We ran DFT-r2SCAN on orthorhombic calcium zirconium trioxide in Pnma, no. 62 and found that its electron polaron level depth (E<sub>CBM</sub> − ε<sub>pol</sub>) is 0.74 eV, its stabilization energy due to electron self-trapping is 0.05 eV and its Zr-site electron polaron level below the conduction band edge is 0.74 eV.

When Ca<sub>2</sub>BeP<sub>2</sub> in Cmc2<sub>1</sub>, no. 36 is calculated with DFT-r2SCAN, the ΔE<sub>f</sub> is -1.12 eV/atom.

When Ca<sub>2</sub>Ir in I4/mcm, no. 140 is calculated with DFT-r2SCAN, the reflectivity (450 nm) is 40 %, the reflectivity (550 nm) is 40 %, the reflectivity (633 nm) is 44 % and the reflectivity (650 nm) is 44 %.

We ran DFT-r2SCAN on BaMgInSn<sub>2</sub> in I-4m2, no. 119 and found that its G is 13.7 GPa, its Young's modulus is 36.8 GPa, its Poisson's ratio is 0.35, its calculated density is 5.62 g cm⁻³, its bulk modulus is 39.7 GPa and its universal anisotropy factor A<sub>U</sub> is 0.78.

We ran r2SCAN+U+rVV10 on Na<sub>2</sub>InVCl<sub>6</sub> in P1, no. 1 and found that its magnetic moment at the V site is 1.78 μB.

We ran r2SCAN + spin-orbit coupling on vacancy-ordered double perovskite cesium hexabromotellurate(IV) and found that its valence-band spin splitting Δ<sub>v</sub> is 0.00 meV, its valence-band spin-splitting coefficient α is 0.00 eV Å, its conduction-band spin splitting is 0.00 meV and its conduction-band spin-splitting constant α is 0.00 eV Å.

When CdSiP2 in I-42d (+0.75% biaxial strain in the (001) plane) is calculated with RS-DDH, the computed E<sub>g</sub> is 1.87 eV. In experiments on unstrained CdSiP2 (chalcopyrite, I-42d), the band gap is 2.3 eV.

When RbBa<sub>2</sub>SbO in P4/mmm, no. 123 is calculated with DFT-PBEsol, the C<sub>44</sub> is 20.21 GPa, the Poisson's ratio (Voigt–Reuss–Hill average) is 0.238, the aggregate compressional wave velocity V<sub>P</sub> is 3.664 km/s, the v<sub>t</sub> (polycrystal) is 2.149 km/s and the Debye temperature from elastic wave velocities is 226.1 K.